DFT results

MoSiC2 [P3m1], at 12 GPa; DFT (PBEsol); volumetric strain -4.702 %
AlBAs₂ [R3m], at 10 GPa; DFT (PBEsol); volumetric strain -8.950 %
TiMoN₂ [R-3m], at 12 GPa; DFT (PBE); volumetric strain -3.575 %
hcp Y [P6₃/mmc], at 4 GPa; DFT (PBEsol); volumetric strain -8.278 %
Cd3Sn2MgO6 [P4mm], at 3 GPa; rVV10; volumetric strain -8.454 %